rhombohedral BaTiO₃ by r²SCAN → volume of the unit cell (hexagonal axes, Z = 3) 197.0 Å³
MgB₇ (Imma) by r²SCAN → cell volume (Z = 8) 503.7 Å³